strontium trisulfide (space group Aea2, orthorhombic) ((001) biaxial strain, ε = -1.2%) was studied in HSE06, where its distance from strontium to the furthest atom in its first coordination sphere equals 3.463 Å and its (001) out-of-plane strain equals 1.509 %. Within HSE06, SrMg3SnN4 (space group Cm) (+0.75% biaxial strain in the (001) plane) is found to have a distance from strontium to the furthest atom in its first coordination sphere of 2.730 Å and a (001) out-of-plane strain of -0.770 %.